With r²SCAN, we obtain for La$_{4}$ZnGeO (Cmcm) a reflectance (450 nm) of 45 %, a reflectance (550 nm) of 48 %, a reflectance (633 nm) of 54 % and a reflectance (650 nm) of 54 %.